Computed values

crystal, symmetry, theory, elastic tensor component C15 [GPa]
Mg3Al2Se6, #146, r²SCAN+rVV10, 0.2